DFT results

Task: estimate the revTPSS result for HgAu7 (I4/mmm, no. 139).
Answer: density ρ 18.87 g/cm^3 and N(EF) 0.30 per eV per atom